DFT results

NaIn3P2Te2 in P-4m2 (-3% biaxial strain in the (001) plane) was studied in DFT-PBEsol, where its minimum optical phonon frequency ω_min at the Γ point (imaginary modes negative) equals 13.82 cm-1.
Cs6OPo2 in P-3m1 was studied in r2SCAN+D3(BJ)-ATM, where its minimum optical phonon frequency ω_min at the Γ point (imaginary modes negative) equals 26.29 cm-1, its average ε∞ equals 4.343 and its zero-frequency electronic refractive index (directional average) equals 2.084.
Within DFT (r2SCAN), YLi2O6I in R-3 (pressure: 4 GPa) is found to have a minimum optical phonon frequency ω_min at the Γ point (imaginary modes negative) of 165.2 cm-1, an average ε∞ of 3.403, a zero-frequency electronic refractive index (directional average) of 1.845 and a refractive index difference ne − no of 0.028.
Within DFT (LDA), BiGaBa in P3m1 is found to have a minimum optical phonon frequency ω_min at the Γ point (imaginary modes negative) of 92.74 cm-1.
AuSrAs in P-6m2 (in the unit cell of SrAuP) was studied in DFT-PBEsol, where its minimum optical phonon frequency ω_min at the Γ point (imaginary modes negative) equals 45.12 cm-1.
AuCa2P in R3m was studied in DFT (r2SCAN), where its minimum optical phonon frequency ω_min at the Γ point (imaginary modes negative) equals 70.60 cm-1, its lattice contribution to the thermal conductivity normal to the c axis at 300 K equals 1.800 W/(m·K) and its isotopically pure lattice thermal conductivity κ_pure at 300 K, averaged over x, y and z equals 1.693 W/(m·K).
Zn4CdSe2Te3 in R3m was studied in DFT (r2SCAN), where its minimum optical phonon frequency ω_min at the Γ point (imaginary modes negative) equals 27.56 cm-1.
Within SOGGA, WC-type NbN ([11-20], [0001] shear strain component = +3.6%) is found to have a minimum optical phonon frequency ω_min at the Γ point (imaginary modes negative) of 496.7 cm-1.
tetragonal TiBaO3 was studied in DFT (r2SCAN), where its minimum optical phonon frequency ω_min at the Γ point (imaginary modes negative) equals -127.7 cm-1, its average ε∞ equals 5.460, its zero-frequency electronic refractive index (directional average) equals 2.337 and its refractive index difference ne − no equals -0.151. As measured, it has an electronic permittivity of 5.8 (square of refractive index), a refractive index of 2.4 (average index) and a size of the birefringence of 0.097 (single crystal, at 450 nm).
Cd2Pb2Se3Te in Pm was studied in SevenNet-l3i5 (machine-learned potential), where its minimum optical phonon frequency ω_min at the Γ point (imaginary modes negative) equals 17.57 cm-1.
Within DFT (LDA), Al3Ni in C2/m is found to have a minimum optical phonon frequency ω_min at the Γ point (imaginary modes negative) of 108.1 cm-1.
Within SevenNet-0 (machine-learned potential), Zr2CuZn in P4/mmm (remark: doubtful: it relaxed to a cell whose proportions differ from the given one's by over 8%) is found to have a minimum optical phonon frequency ω_min at the Γ point (imaginary modes negative) of 93.60 cm-1.
AlNaSe2 in P-3m1 was studied in DFT-PBEsol, where its minimum optical phonon frequency ω_min at the Γ point (imaginary modes negative) equals 122.4 cm-1, its average ε∞ equals 6.558, its Tr(κL)/3 at 300 K equals 4.612 W/(m·K), its lattice contribution to the thermal conductivity normal to the c axis at 300 K equals 5.648 W/(m·K), its lattice thermal conductivity κL along c at 300 K equals 2.541 W/(m·K) and its isotopically pure lattice thermal conductivity κ_pure at 300 K, averaged over x, y and z equals 4.706 W/(m·K).
Within DFT (r2SCAN), TiSiC2 in P3m1 (pressure: 9 GPa) is found to have a minimum optical phonon frequency ω_min at the Γ point (imaginary modes negative) of 212.6 cm-1, a Tr(κL)/3 at 300 K of 105.4 W/(m·K), a lattice contribution to the thermal conductivity normal to the c axis at 300 K of 123.9 W/(m·K), a lattice thermal conductivity κL along c at 300 K of 68.31 W/(m·K) and an isotopically pure lattice thermal conductivity κ_pure at 300 K, averaged over x, y and z of 113.5 W/(m·K).
Within GFN1-xTB (tight binding), SnSi3 in P-6m2 is found to have a minimum optical phonon frequency ω_min at the Γ point (imaginary modes negative) of 41.98 cm-1.
Within DFT (r2SCAN), Cu2MgGeTeSe3 in Cm is found to have a minimum optical phonon frequency ω_min at the Γ point (imaginary modes negative) of 56.01 cm-1.
Within DFT (r2SCAN), MgHf3N4 in Pm-3m (+1.2% shear strain between [001] and [110]) is found to have a minimum optical phonon frequency ω_min at the Γ point (imaginary modes negative) of 139.5 cm-1.
Au2CuLa in I4/mmm was studied in vdW-DF-C09, where its minimum optical phonon frequency ω_min at the Γ point (imaginary modes negative) equals 72.00 cm-1.
Within hybrid DFT (HSE06), B11 AuTi in P4/nmm is found to have a minimum optical phonon frequency ω_min at the Γ point (imaginary modes negative) of 106.0 cm-1.
Within PET-OMat-S (machine-learned potential), YAu2Sn2 in P4/nmm is found to have a minimum optical phonon frequency ω_min at the Γ point (imaginary modes negative) of -32.18 cm-1.
Within DFT (r2SCAN), ZnBaGe in P6_3/mmc (in the unit cell of CaZnGe) is found to have a minimum optical phonon frequency ω_min at the Γ point (imaginary modes negative) of 45.46 cm-1.
quartz (SiO2) in P3_221 ((0001) biaxial strain, ε = -1%) was studied in DFT-PBEsol, where its minimum optical phonon frequency ω_min at the Γ point (imaginary modes negative) equals 124.3 cm-1, its Tr(κL)/3 at 300 K equals 6.101 W/(m·K), its lattice contribution to the thermal conductivity normal to the c axis at 300 K equals 4.626 W/(m·K), its lattice thermal conductivity κL along c at 300 K equals 9.051 W/(m·K) and its isotopically pure lattice thermal conductivity κ_pure at 300 K, averaged over x, y and z equals 6.114 W/(m·K). In the lab, unstrained SiO2 (alpha-quartz, P3121) shows a thermal conductivity of 7.69 W/(m K) (polycrystal, 298 K). In the lab, unstrained SiO2 (quartz, P3121) shows a thermal conductivity of 6.19 W/(m K) (in the basal plane, 323 K) and a thermal conductivity of 11.1 W/(m K) (single crystal, along c, 311 K, high vacuum apparatus).
Within PET-OMat-S (machine-learned potential), La3Si2 in P4/mbm is found to have a minimum optical phonon frequency ω_min at the Γ point (imaginary modes negative) of 34.71 cm-1.
1T-NbSe2 in P-3m1 was studied in r2SCAN+D3(BJ), where its minimum optical phonon frequency ω_min at the Γ point (imaginary modes negative) equals 153.5 cm-1.